Simulation summary

Q: What does r2SCAN+rVV10 give for CsNaLiSb (P21/m)?
A: The me* (DOS) is 0.22 mₑ, the effective density of states for electrons at T = 300 K is 2.6e+18 cm⁻³, the gap to the next-higher conduction band is 0.43 eV, the mh* is 0.64 mₑ, the hole DOS mass mdh is 1.4 mₑ and the VB effective density of states at 300 K is 4.4e+19 cm⁻³.